Compound  Symmetry  Theory  Result
CoGa$_{3}$N$_{20}$O$_{56}$  No. 5  r2SCAN+rVV10  unit-cell volume (Z = 2) 1933 Å³
strontium metaborate (SrB$_{2}$O$_{4}$)  No. 14  HSE06  cell volume V 282.2 Å³; number of atoms in the cell 28; volume per atom 10.08 Å³
Co2CuAl3  P-3m1  r²SCAN  volume of the conventional unit cell 72.12 Å³; number of atoms in the cell 6
zinc-blende gallium phosphide  No. 216  PBE  unit cell volume 169.8 Å³; number of atoms in the cell 8
Cs$_{11}$O$_{13}$Sb$_{3}$  No. 1  r²SCAN  unit cell volume 793.3 Å³; number of atoms in the cell 27
CIn$_{2}$La$_{6}$O  No. 225  r²SCAN  cell volume V 1106 Å³; number of atoms in the cell 40
TaW$_{2}$  No. 69  MACE-MPA-0 (machine-learned potential)  volume of the unit cell 201.2 Å³; number of formula units Z 4
AsGa$_{6}$P$_{2}$Sb$_{3}$  No. 156  vdW-DF-C09  volume of the conventional unit cell 304.5 Å³; number of atoms in the cell 12
Hf3GeO8  Amm2  PET-OMat-S (machine-learned potential)  volume of the unit cell (24 atoms) 267.9 Å³
BaMg$_{2}$Pd$_{3}$  No. 191  r²SCAN  volume of the unit cell 124.4 Å³; number of formula units Z 1
Br$_{5}$PuTl  No. 15  r2SCAN+rVV10  unit-cell volume (28 atoms) 954.8 Å³; volume per atom 34.10 Å³
BaIn2Te4  P4/nbm  HSE06  unit cell volume (14 atoms) 538.4 Å³
Cs$_{2}$F$_{6}$KY  No. 14  r²SCAN  cell volume V (Z = 2) 419.6 Å³
AgAuCaIn  No. 216  HISS  volume of the conventional unit cell 344.7 Å³; number of formula units Z 4
AlAsMg$_{10}$  No. 38  PBEsol  unit cell volume (Z = 2) 508.9 Å³; volume per atom 21.21 Å³
NaLaRu2O6  P4/mmm  PBE  volume of the conventional unit cell 121.9 Å³; number of formula units Z 1